DFT results

DFT-r2SCAN gives hexagonal CuF$_3$ (P6$_3$22) a minimum Cu–F interatomic distance of 1.89 Å.